Calculated properties

Calculations on Al4 Ir1 Lu2 Ni1 (space group Amm2, #38) with MACE-MPA-0 (machine-learned potential) yield a unit-cell volume of 281.4 Å³, a number of formula units Z of 2 and a volume per atom of 17.59 Å³.
With DFT (PBEsol), we obtain for Mg2 Ni3 Sn2 (space group R3m, #160) a unit-cell volume (hexagonal axes) of 332.0 Å³, a number of atoms in the cell of 21 and a volume per atom of 15.81 Å³.
With r2SCAN+rVV10, we obtain for Ta5WV4 (space group P4/mmm) a unit-cell volume (10 atoms) of 158.2 Å³ and a volume per atom of 15.82 Å³.
Calculations on K3Cu8S6 (space group C2/m) with DFT (r2SCAN) yield a unit-cell volume of 622.5 Å³ and a number of formula units Z of 2.
With DFT (r2SCAN), we obtain for F1 Ta1 (space group P-1, #2) a unit-cell volume of 737.3 Å³, a number of formula units Z of 24 and a volume per atom of 15.36 Å³.
With DFT (r2SCAN), we obtain for Ba1 Hg1 O2 (space group R-3m, #166) a unit-cell volume (hexagonal axes, 12 atoms) of 286.0 Å³.
With MACE-MPA-0 (machine-learned potential), we obtain for Cd1 S4 Sc2 (space group C2, #5) a unit-cell volume (Z = 2) of 383.4 Å³ and a volume per atom of 27.38 Å³.
With rMS-RPBEl, we obtain for HfSb2 (space group P4/nmm) a unit-cell volume of 143.4 Å³ and a number of formula units Z of 2.
With DFT (r2SCAN), we obtain for InSnF3 (space group R3m) a unit-cell volume (hexagonal axes) of 357.9 Å³, a number of formula units Z of 3 and a volume per atom of 23.86 Å³.
Calculations on Ga2 Mn1 S2 Se2 (space group P1, #1) with hybrid DFT (HSE06) yield a unit-cell volume (Z = 1) of 167.7 Å³.
Calculations on SrH2 (space group Fm-3m) with r2SCAN+D3(BJ) yield a unit-cell volume of 198.1 Å³, a number of atoms in the cell of 12 and a volume per atom of 16.51 Å³.
Calculations on Hf1 Si2 Zr1 (space group Pmmm, #47) with r2SCAN+rVV10 yield a unit-cell volume of 71.07 Å³, a number of formula units Z of 1 and a volume per atom of 17.77 Å³.